Simulation summary

Formula, Symmetry, Theory, Result
YSiH, #63, r²SCAN, cell volume V (Z = 4) 180.8 Å³
Hg2GeSe4, I-4, r2SCAN+rVV10, volume of the conventional unit cell 370.0 Å³; number of formula units Z 2; volume per atom 26.43 Å³
K3PbCd2F9, P-3m1, r²SCAN, unit cell volume 277.3 Å³; number of formula units Z 1
Cs2Al2SiAs4, #132, r2SCAN+rVV10, unit cell volume (Z = 2) 510.1 Å³; volume per atom 28.34 Å³